Computed values

Pd4Cu5 [Immm]; r2SCAN meta-GGA; n(Pd 4d) per atom summed over filled states: 9.4; EF-referenced center of mass of the occupied Pd 4d partial DOS: -2.64 eV; n(Cu 3d) per atom summed over filled states: 9.8; EF-referenced center of mass of the occupied Cu 3d partial DOS: -2.37 eV
ordered Sn0.25Ge0.75Te [Pmn21]; r2SCAN with spin–orbit coupling (remark: The undoped crystal's own electrons and holes change the coefficient by 10 μV/K or more up to 10¹⁸ per cm³ at 600 K and up to 10¹⁹ at 900 K, and the second set's often at heavier doping and lower temperature too. Those values hang on the gap, and on giving electrons and holes the same relaxation time. r2SCAN usually makes a gap too narrow. HSE06 gives these bands a gap of 0.64 eV); undoped conductivity σ along lattice vector a divided by scattering time τ at 300 K: 0.00029 ×10¹⁸ per Ω m s; undoped conductivity σ along lattice vector a divided by scattering time τ at 600 K: 0.14 ×10¹⁸ per Ω m s; undoped conductivity σ along lattice vector a divided by scattering time τ at 900 K: 1.6 ×10¹⁸ per Ω m s; b-axis electrical conductivity per relaxation time σ/τ of the undoped material at 300 K: 0.00026 ×10¹⁸ per Ω m s; b-axis electrical conductivity per relaxation time σ/τ of the undoped material at 600 K: 0.11 ×10¹⁸ per Ω m s; b-axis electrical conductivity per relaxation time σ/τ of the undoped material at 900 K: 1.1 ×10¹⁸ per Ω m s
CdZnAs4 [Cc], (021) surface; r2SCAN meta-GGA; surface energy γ: 0.50 J/m^2
Cu2ZnGeTe4 [I-42m]; HSE06 with spin–orbit coupling; intrinsic conductivity normalised by the relaxation time τ at 300 K: 0.022 ×10¹⁸ per Ω m s; intrinsic conductivity normalised by the relaxation time τ at 600 K: 0.47 ×10¹⁸ per Ω m s; intrinsic conductivity normalised by the relaxation time τ at 900 K: 1.7 ×10¹⁸ per Ω m s
RbAg2Br3 [Cmcm]; r2SCAN+rVV10; E above hull: 40 meV atom⁻¹; cohesive energy per atom: 2.85 eV per atom; density: 4.75 g/cm3
CaCuMg6O8 [P4/mmm]; r2SCAN+U; Néel temperature: 16 K; mean-field ordering temperature: 38 K; paramagnetic Curie temperature θp: -91 K; magnon bandwidth W: 20 meV; spin-wave velocity along the fastest direction: 13 km s⁻¹; smallest spin wave velocity: 4.6 km s⁻¹
Na2ZrTeO6 [R-3], (11-20) surface plane, 8.3 Å film; OFR2; CBM depth below vacuum: 4.09 eV
Y2Pd2Sn [C2/c]; r2SCAN meta-GGA; interband ε2 at 3 eV: 8.2; interband ε2 at 5 eV: 7.7
CsAsSTe [R3m]; GGA-PBEsol; cell volume per atom: 29.4 Å³ per atom
FeTi6N4 [Cmcm]; r2SCAN meta-GGA; interband ε2 at 3 eV: 13; interband ε2 at 5 eV: 8.1
SrSn3Sb4 [Pnma]; r2SCAN+rVV10; E_f: -0.34 eV per atom
Ti6NbIr5 [Cmmm]; r2SCAN meta-GGA; interband ε2 at 0.5 eV: 52; interband ε2 at 0.75 eV: 44; interband ε2 at 1 eV: 37; interband ε2 at 1.25 eV: 37; interband ε2 at 1.5 eV: 37; interband ε2 at 2 eV: 37
Hf5Sn3Ge [P63/mcm]; r2SCAN meta-GGA; perceptual lightness L*: 76; a* coordinate in CIELAB color space: -1; b*: 4; chroma (C*ab): 4
LaY3Sc4O12 [Pm], at 300 K; r2SCAN meta-GGA; cubic anharmonicity of the forces at classical thermal amplitudes as a percentage of the harmonic term: 14; % of heat-carrying phonon scattering from 4ph processes: 13; percentage of κ_lat carried by phonon coherences: 20
γ-palladium dichloride, at 600 K; r2SCAN+rVV10; phonon frequency below which 50% of the heat is carried for a grain size of 100 nm: 63 1/cm; phonon frequency below which 90% of the heat is carried for a grain size of 100 nm: 156 1/cm
ScRh4CuAl2 [P4/mmm]; r2SCAN meta-GGA; cell volume per atom: 13.8 Å³ per atom
Sr3Au4Zn4 [Immm]; r2SCAN meta-GGA; luminous transmittance of a 10 nm thick film: 36 %; width of the hyperbolic frequency range: 0.00 eV; mean imaginary part of the interband dielectric function from 800 to 2500 nm: 36
TiCuSi [Pnma], (001) surface plane, outermost layer Ti, subsurface Si; r2SCAN meta-GGA; azimuthally averaged tensile surface stress: 3.4 N/m
HfNi5 [F-43m]; PBEsol+DMFT at 600 K with a fixed double counting, paramagnetic; paramagnetic DMFT band gap: 0.0 eV; ratio of the DMFT effective mass to the band mass: 1.66; Sommerfeld coefficient γ per formula unit from DMFT: 28.1 mJ/(mol K²); largest DMFT instantaneous on-site magnetic moment (z component): 1.03 μ_B; largest long-lived local moment of the paramagnet along a single axis from dynamical mean-field theory: 0.31 μ_B
NiIrCl6 [P-31c]; r2SCAN+rVV10; cell volume per atom: 21.4 Å³ per atom
ZrSnSe4, ultrathin sheet; HISS (remark: doubtful); CBM depth below vacuum: 4.30 eV
NbO-type molybdenum mononitride; PBEsol+DMFT; largest long-lived d-shell local moment in the paramagnetic state: 0.039 μ_B; largest instantaneous d-shell magnetic moment: 1.703 μ_B; mass enhancement m*/m: 1.114
WTeS/WTeSe van der Waals heterostructure; r2SCAN+rVV10 with HSE06 band edges; conduction band lineup (top layer measured from the bottom layer): -0.445 eV
NbMoGaC [P63mc]; r2SCAN meta-GGA; E_f: -0.37 eV per atom